Computed values

| Formula | Space group | Functional | Absolute value of the nuclear quadrupole coupling constant of magnesium [MHz] | Highest Mg NQR frequency [MHz] | Electric field gradient (EFG) V$_{zz}$ at indium nuclei [×10²¹ V/m²] | In-site field-gradient asymmetry parameter | Absolute value of the nuclear quadrupole coupling constant of indium [MHz] | Highest In NQR frequency [MHz] |
|---|---|---|---|---|---|---|---|---|
| InMgSc | P6$_{3}$/mmc | DFT-r2SCAN | 6.53 | 1.96 | 7.14 | 0.00 | 133 | 22.2 |